DFT results

We ran r2SCAN+rVV10 on C15H22O3 (P1, No. 1) and found that its electron DOS mass m_de is 3.6 mₑ, its effective density of states in the conduction band at 300 K is 1.7e+20 cm^-3, its energy difference between the first and second conduction bands is 0.43 eV, its hole effective mass is 5.1 mₑ, its hole DOS effective mass is 4.6 mₑ and its effective density of states for holes at T = 300 K is 2.5e+20 cm^-3.